Computed values

With r2SCAN+rVV10, we obtain for AlSiCN (Pmn21) a shear modulus of 160 GPa and a Young's modulus of 386 GPa.
Calculations on HgSbAs (R3m) with r2SCAN+rVV10 yield a shear modulus of 10.3 GPa, a Young's modulus of 26.3 GPa, a Poisson ratio of 0.27, a density of 7.66 g/cm³, a hydrostatic bulk modulus of 12.3 GPa and a universal anisotropy index of 3.4.
Calculations on In5Rh (Pmma) with r²SCAN yield a shear modulus of 24.1 GPa, a Young's modulus of 64.6 GPa, a Poisson ratio of 0.34, a density of 8.27 g/cm³, a hydrostatic bulk modulus of 67.5 GPa and a universal anisotropy index of 0.99.
With r²SCAN, we obtain for AgPt5Si (P4/mmm) a shear modulus of 61.6 GPa, a Young's modulus of 169 GPa, a Poisson ratio of 0.37, a density of 16.9 g/cm³, a hydrostatic bulk modulus of 217 GPa and a universal anisotropy index of 0.86.